| Formula | Symmetry | Method | Plasma frequency [eV] | Rms Fermi velocity [×10⁵ m/s] | Resistivity times mean free path [×10⁻¹⁶ Ω m²] | Lowest plasma frequency [eV] | Highest plasma frequency [eV] | Resistivity times mean free path along best axis [×10⁻¹⁶ Ω m²] |
|---|---|---|---|---|---|---|---|---|
| ScMgCu2Ga2 | No. 164 | r2SCAN | 5.81 | 7.06 | 11.4 | 5.20 | 6.87 | 8.88 |
| TiPdGe | No. 189 | r2SCAN | 1.47 | 2.10 | 56.7 | 1.24 | 1.85 | 43.1 |
| K2AgCuCl6 | No. 12 | r2SCAN+U+rVV10 | 1.13 | 3.01 | 120 | 0.94 | 1.32 | 88.5 |
| CmPdCuSi2 | No. 119 | r2SCAN | 4.58 | 6.27 | 15.4 | 4.07 | 5.46 | 11.1 |
| Ca2Ni2Sn | No. 15 | r2SCAN | 3.03 | 3.12 | 18.9 | 2.30 | 4.07 | 11.9 |
| Ti3Ru4Zn | No. 123 | r2SCAN | 4.69 | 5.03 | 12.2 | 4.52 | 4.78 | 12.2 |
| TaNiRuIr | Pmmm | r2SCAN | 5.23 | 5.20 | 10.2 | 4.39 | 5.94 | 8.00 |
| Ti5VC6 | No. 12 | r2SCAN | 4.23 | 5.52 | 15.4 | 4.11 | 4.32 | 14.7 |